## Sr2RhIr3Si4 (space group P-4m2)
r²SCAN results
strontium electric field gradient (Vzz): 2.18 ×10²¹ V/m²
Sr-site field-gradient asymmetry parameter: 0.30
magnitude of CQ(Sr): 16.1 MHz
highest nuclear quadrupole resonance frequency of strontium: 2.66 MHz
Rh-site field-gradient asymmetry parameter: 0.00

## C16H14BN6Tl (space group P2_1)
r2SCAN+rVV10 results
thallium electric field gradient (Vzz): -17.3 ×10²¹ V/m²
Tl-site field-gradient asymmetry parameter: 0.39
boron electric field gradient (Vzz): -1.61 ×10²¹ V/m²
B-site field-gradient asymmetry parameter: 0.68
magnitude of CQ(B): 1.58 MHz
highest nuclear quadrupole resonance frequency of boron: 0.849 MHz

## SrAgAl3 (space group Cmcm)
r²SCAN results
strontium electric field gradient (Vzz): 2.58 ×10²¹ V/m²
Sr-site field-gradient asymmetry parameter: 0.06
magnitude of CQ(Sr): 19.0 MHz
highest nuclear quadrupole resonance frequency of strontium: 3.17 MHz
silver electric field gradient (Vzz): 5.12 ×10²¹ V/m²
Ag-site field-gradient asymmetry parameter: 0.09

## AgPuBr4 (space group C2/m)
r2SCAN+rVV10 results
silver electric field gradient (Vzz): 4.36 ×10²¹ V/m²
Ag-site field-gradient asymmetry parameter: 0.44

## Sc2Ti2SbAs (space group I4mm)
r²SCAN results
titanium electric field gradient (Vzz): -2.53 ×10²¹ V/m²
Ti-site field-gradient asymmetry parameter: 0.14
magnitude of CQ(Ti): 15.1 MHz
highest nuclear quadrupole resonance frequency of titanium: 3.23 MHz
antimony electric field gradient (Vzz): 4.60 ×10²¹ V/m²
Sb-site field-gradient asymmetry parameter: 0.11

## YTiNi (space group P4/nmm)
r²SCAN results
yttrium electric field gradient (Vzz): -1.18 ×10²¹ V/m²
Y-site field-gradient asymmetry parameter: 0.00
titanium electric field gradient (Vzz): 2.64 ×10²¹ V/m²
Ti-site field-gradient asymmetry parameter: 0.00
magnitude of CQ(Ti): 15.8 MHz
highest nuclear quadrupole resonance frequency of titanium: 3.38 MHz

## NiBi3 (space group Im-3)
r2SCAN+rVV10 results
nickel electric field gradient (Vzz): -1.25 ×10²¹ V/m²
Ni-site field-gradient asymmetry parameter: 0.00
magnitude of CQ(Ni): 4.91 MHz
highest nuclear quadrupole resonance frequency of nickel: 2.46 MHz
bismuth electric field gradient (Vzz): -26.2 ×10²¹ V/m²
Bi-site field-gradient asymmetry parameter: 0.51

## cubic GaV4S8
r²SCAN results
gallium electric field gradient (Vzz): 0.00 ×10²¹ V/m²
vanadium electric field gradient (Vzz): -0.28 ×10²¹ V/m²
V-site field-gradient asymmetry parameter: 0.00
magnitude of CQ(V): 0.352 MHz
highest nuclear quadrupole resonance frequency of vanadium: 0.075 MHz